Li2 Pb3 Se6 Zr1 [C2/m, no. 12] by r²SCAN+rVV10 -> energy above the ground-state hull 45 meV per atom, cohesive energy 3.95 eV/atom, density ρ 6.68 g cm⁻³, formation enthalpy with spin-orbit coupling -1.004 eV/atom